Computed values

r2SCAN+rVV10 gives Cr2TiO8 (space group C2/c, no. 15) a conventional cell volume (44 atoms) of 604.1 Å³ and a volume per atom of 13.73 Å³. r²SCAN predicts that FeTaO4 (space group F222) has a conventional cell volume (Z = 4) of 295.1 Å³. GGA-PBEsol predicts that Ti2GaN MAX phase has a conventional cell volume of 101.3 Å³ and a number of formula units Z of 2. SCAN+rVV10 gives Hf3Te2 (space group I4/mmm) a conventional cell volume of 245.8 Å³ and a number of formula units Z of 2. r2SCAN+rVV10 predicts that Nb10MnRe (space group I4/mmm, no. 139) has a conventional cell volume of 406.7 Å³ and a number of atoms in the cell of 24. r²SCAN gives AlO(OH) (space group R3m, no. 160) a conventional cell volume (hexagonal axes, 12 atoms) of 94.44 Å³. GGA-PBEsol gives Ti2NF2Cl (space group Pmmm, no. 47) a conventional cell volume (6 atoms) of 79.18 Å³. r²SCAN gives Hf3Mo (space group Immm, no. 71) a conventional cell volume of 163.0 Å³ and a number of formula units Z of 2.